{"formula": "Cr5Al2CN2", "sg": "R-3m", "case": "no spin", "xc": "GGA-PBEsol", "calculated energy gap [eV]": 0.00}
{"formula": "Nb6RhNi", "sg": "Pm-3", "xc": "PBEsol+DMFT", "calculated energy gap [eV]": 0.00}
{"formula": "monoclinic Ag3TiBr2F6", "sg": "C2/m, #12", "xc": "r²SCAN", "calculated energy gap [eV]": 0.00}
{"formula": "CsNpSnSe3", "sg": "P21/m", "xc": "r2SCAN+rVV10", "calculated energy gap [eV]": 0.34}
{"formula": "SiC2", "sg": "R-3m", "xc": "HSE", "calculated energy gap [eV]": 1.59}
{"formula": "orthorhombic Au3As", "sg": "Pmmn, #59", "xc": "r²SCAN", "calculated energy gap [eV]": 0.00}
{"formula": "monoclinic GaAlBAs3", "sg": "Cm, #8", "xc": "HSE", "calculated energy gap [eV]": 1.31}
{"formula": "tetragonal Pb6CdTe7", "sg": "I4/mmm, #139", "xc": "GGA-PBEsol", "calculated energy gap [eV]": 0.43}
{"formula": "rhombohedral AgAl7", "sg": "R-3m, #166", "xc": "HSE", "calculated energy gap [eV]": 0.00}
{"formula": "monoclinic ordered Cd0.5Zn0.5O", "sg": "Pc, #7", "xc": "r²SCAN", "calculated energy gap [eV]": 0.47}
{"formula": "orthorhombic RbBaCrO4", "sg": "Pnma, #62", "xc": "HSE", "calculated energy gap [eV]": 2.15}
{"formula": "orthorhombic Cs4Ag2PAs", "sg": "Amm2, #38", "case": "+1.6% (100) biaxial strain", "xc": "HSE", "calculated energy gap [eV]": 1.67}